Simulation summary

Crystal; Symmetry; Method; RI at 589 nm (along b); Refractive index at 589 nm at 41° to the c axis; 589 nm refractive index along an indicatrix axis inclined at 26° to a
K2ThMo3O12; No. 15; r2SCAN shifted to the HSE06 gap; 2.00; 2.02; 2.03